* Ti6SnGePt in P-6: HISS volume of the unit cell 152.2 Å³, number of formula units Z 1
* RbNaCdO2 in C2/c: AM05 volume of the conventional unit cell 366.6 Å³, number of atoms in the cell 20
* CdScAl2 in I4/mmm: PET-OMAD-S (machine-learned potential) volume of the conventional unit cell (Z = 4) 291.4 Å³, volume per atom 18.21 Å³
* CuCo4Ti in F-43m: SevenNet-l3i5 (machine-learned potential) unit-cell volume (24 atoms) 288.1 Å³